Computed values

When InBa4SbO8 (Cmmm) is calculated with r2SCAN, the ΔE_f is -2.6 eV atom⁻¹.
When TBCCO-2201 (Cmce) is calculated with r2SCAN, the ΔE_f is -1.6 eV atom⁻¹.
When KGaPH (P3m1) is calculated with r2SCAN, the ΔE_f is -0.5 eV atom⁻¹.
When ZnCeSbO (P4/nmm) is calculated with r2SCAN, the ΔE_f is -1.9 eV atom⁻¹.